| Formula | Space group | Case | Functional | Remark | ε∞ (isotropic average) | Direction-averaged n(0) | experiment |
|---|---|---|---|---|---|---|---|
| strontium tin sulfide SrSnS3 | Pnma, #62 | with the lattice vectors of CaSnS3 | GGA-PBEsol | doubtful | 9.462 | 3.076 | - |
| ZrSrGe2O7 | C2, #5 | - | AM05 | - | 3.632 | 1.906 | - |
| antipolar orthorhombic zirconium dioxide | - | - | GGA-PBEsol | - | 5.562 | 2.358 | ZrO2 (phase not stated): electronic permittivity 4.8 (refractive index squared), refractive index 2.05 |
| SbTaO4 | Cmc2_1, #36 | - | DFT-LDA | - | 5.671 | 2.381 | SbTaO4 (stibiotantalite, Pna21): refractive index 2.46 (single crystal, at 589 nm, greatest principal value) |